First-principles data

crystal; symmetry; system; method; remark; result
TiZr2GeO8; Cmmm; N-on-O substitution (next to 1 Ge and 2 Zr), 1 out of 32; r2SCAN+D3(BJ); -; "net spin moment of the cell 1 μB; largest spin moment on one atom 0.660 μB"
Hf2N2Se; P6_3/mmc; Se-on-N antisite, in the growth environment that most promotes this defect; r2SCAN with HSE06 band edges; -; "formation energy with Fermi level at valence band top (charge +1) 1.95 eV; formation energy with Fermi level at valence band top (charge 0) 3.40 eV"
CaPtPb2O6; Cmmm; at 7.5 GPa; r²SCAN; -; "longest distance from Pb to its first shell of neighbours 2.198 Å; change in volume -4.959 %"
B11 AuTi; P4/nmm; -; PBEsol + spin-orbit coupling; -; phonon-limited resistivity at 300 K 18.0 μΩ cm
Ga2WNb2; P4/mbm; -; r²SCAN; -; "field gradient Vzz (Nb) -1.85 ×10²¹ V/m²; field gradient's asymmetry (Nb) 0.08; quadrupole coupling size (Nb) 14.3 MHz; highest NQR line (Nb) 2.39 MHz; field gradient Vzz (W) 8.77 ×10²¹ V/m²; field gradient's asymmetry (W) 0.00"
PdSrO3; R-3c; -; HSE; -; "calculated least direct gap 1.11 eV; calculated band gap with spin-orbit coupling 1.12 eV; calculated least direct gap with spin-orbit coupling 1.12 eV"
N2H8NaVF6; C2/m; -; r2SCAN+U shifted to the HSE06 gap; -; "refractive index at long wavelengths 1.47; electronic permittivity 2.15; refractive index at 589 nm 1.47; birefringence at long wavelengths 0.038; birefringence at 589 nm 0.040; Abbe number 84"
Pt2SnO6; -; neutral O vacancy (next to 1 Pt and 2 Sn) in a sheet, calculated in a cell of 27 atoms; r²SCAN; -; "height between the outermost atoms 2.014 Å; mean outward shift of the defect site's first shell of neighbours -0.043 Å; largest shift of a host atom 0.147 Å"
ZrHf4N4; I4/m; -; r²SCAN; -; bulk modulus 238 GPa
Zn3HgSe3Te; Pmm2; -; Stillinger-Weber (force field); -; lowest optical phonon at the zone centre (negative if imaginary) 51.07 cm⁻¹
zinc-blende ZnTe; -; complex of the Zn vacancy and a Cl-on-Te substitution; HSE; shallow levels aren't counted; "highest stable charge 1 e; lowest stable charge -1 e"
PdMnGe2; Pmn2_1; -; r²SCAN; -; net moment 0.74 μB/atom
pyroxene-type GaBiO3; -; -; r2SCAN shifted to the HSE06 gap; -; "refractive index at long wavelengths 2.14; electronic permittivity 4.59; refractive index at 589 nm 2.21; birefringence at long wavelengths 0.085; birefringence at 589 nm 0.099; Abbe number 22"
monoclinic AlNbO4; C2/m; -; r²SCAN; -; "Fröhlich coupling α of the electrons 3.11; binding of the electrons' large polaron 300.2 meV; Fröhlich coupling α of the holes 4.37; binding of the holes' large polaron 432.2 meV; electronic permittivity behind the polarons 3.90; static permittivity behind the polarons 12.4"
ZnPt12Y3; P4/mmm; -; r²SCAN; -; "states at the Fermi level per eV per atom of its element (Y 4d) 0.26; states at the Fermi level per eV per atom of its element (Pt 5d) 0.81; states at the Fermi level per eV per atom of its element (Zn 3d) 0.010"
NbSbS; Immm; -; HSE; -; calculated band gap 0.00 eV
Sn2MgI6; C2/m; at the lattice parameters of MgGe2I6; r2SCAN+rVV10; -; "mean distance to the nearest neighbour 2.999 Å; mean distance from the Sn site to its 6 nearest neighbours 3.125 Å"
Al2MgCa4; R-3m; -; r²SCAN; -; "interband ε2 (0.5 eV) 46; interband ε2 (0.75 eV) 38; interband ε2 (1 eV) 31; interband ε2 (1.25 eV) 17; interband ε2 (1.5 eV) 20; interband ε2 (2 eV) 11"
SnTi2PbO6; Amm2; -1.5% axial strain in the [100] direction; HSE; doubtful; hole mass (harmonic mean over directions) 0.647 m_e
Pt2Ni5Co; I4/mmm; -; r²SCAN; -; "mean Bader charge (Co) 0.25 e; mean Bader charge (Ni) 0.12 e; mean Bader charge (Pt) -0.41 e"
BiNi4P3Te4; P3m1; -; optB88-vdW; doubtful: it includes the strain energy of another functional's geometry; energy of mixing from NiPTe and NiBiTe in the P3m1 structure 4.800 meV/atom
Ga3InNP2As; Pmm2; (001) biaxial strain, ε∥ = +3%, ε⊥ = 0; GGA-PBEsol; -; lowest optical phonon at the zone centre (negative if imaginary) 75.55 cm⁻¹
TeSe4; Cc; -; HSE06 + spin-orbit coupling; -; "undoped Seebeck coefficient with scattering by density of states (600 K) 628 μV/K; undoped Seebeck coefficient with scattering by density of states (900 K) 461 μV/K"
Al4(P2S6)3; C2; S vacancy, site 4c at 0.08 0.02 0.76, in the growth that favours it most; r2SCAN+rVV10 with HSE06 band edges; further charges may be stable; formation energy with Fermi level in mid gap 0.56 eV